{"compound": "Y2TaP3O", "space_group": "Immm", "method": "LAK", "DOS within ~0.2 eV of EF [states/eV per atom]": 0.052}
{"compound": "Ti3MoGa2 (100) surface", "space_group": "Cmmm", "system": "t_film = 4.3 Å", "method": "GGA-PBEsol", "DOS within ~0.2 eV of EF [states/eV per atom]": 1.315}
{"compound": "ZrWS2Te2", "space_group": "P3m1", "method": "optB88-vdW", "DOS within ~0.2 eV of EF [states/eV per atom]": 0.428}
{"compound": "D019 Ni3Sn", "system": "+0.8% (10-10) biaxial strain", "method": "GGA-PBEsol", "DOS within ~0.2 eV of EF [states/eV per atom]": 0.602, "strain-induced change in total energy [meV per atom]": 1.655, "average in-plane stress (tensile positive) [GPa]": 2.579}